Simulation summary

r2SCAN predicts that D0a Pt3Nb (remark: metallic, and in good metals electrons carry most of the heat) has a bulk over shear modulus of 3.00, a longitudinal sound speed of 4.67 km/s, a transverse sound speed of 2.24 km/s, a mean sound speed of 2.52 km/s, a Debye temperature of 300 K and a minimum lattice thermal conductivity of 0.81 W/(m K).
HSE06 gives tetragonal Al3NiRh2 (P4/mmm, No. 123) a density of states within about 0.4 eV of the Fermi level of 0.268 states/eV per atom.
r2SCAN with HSE06 band edges predicts that Pm at the Sr position (Pm_Sr) in Ruddlesden–Popper Ti2Sr3O7 (4e site at (0, 0, 0.18), most favorable growth conditions for the defect) (remark: Its formation energy is below zero at every Fermi level, so either the crystal takes up this defect in bulk, or a competing phase that would limit it isn't listed) has a formation energy with Fermi level at valence band top (charge +1) of -3.81 eV and a formation energy with Fermi level at valence band top (charge 0) of -0.37 eV.
r2SCAN+rVV10 predicts that tetragonal Ni5SbSe2 (I4/mmm, No. 139) has a states at the Fermi level of 0.66 per eV per atom.
r2SCAN+U and HSE06 gives tetragonal MoCrGaO6 (P4_2nm, No. 102) a highest polar longitudinal frequency of 811 cm-1.
r2SCAN+rVV10 with HSE06 band edges gives PdS2 monolayer contacted by Co(0001) (remark: the sheet didn't stay whole; this method failed a lab check: a barrier's change between two contacts, against spectra) an electron barrier of 0.707 eV and a hole barrier of 1.53 eV.
r2SCAN predicts that tetragonal SnNiCu2 (P4/mmm, No. 123) has a mean Bader basin volume (Cu) of 12.3 Å³, a mean Bader basin volume (Ni) of 12.6 Å³ and a mean Bader basin volume (Sn) of 16.5 Å³.
PBE+D3 predicts that calcite-type FeBO3 (R-3c) (remark: D3 may have made this false) has a formation energy of -1.84 eV per atom.